According to AMSET without the carriers' screening of phonons (r²SCAN's bands fitted to HSE06's, with spin-orbit coupling), Sn2SbTe2 [R3m] (temperature: 300, bands: hse06, carriers: electrons, doping: 19) has a Seebeck coefficient with 10¹⁹ electrons per cm³ at 300 K by AMSET of -156 μV/K, a peak power factor with electrons at 300 K by AMSET of 33.7 μW/(cm K²), a peak power factor with electrons at 300 K by AMSET along the best axis of 47.9 μW/(cm K²), a ratio of the best axis's peak power factor with electrons at 300 K by AMSET to the worst axis's at that doping of 2.1 and a peak figure of merit with electrons at 300 K for an assumed lattice of 0.55.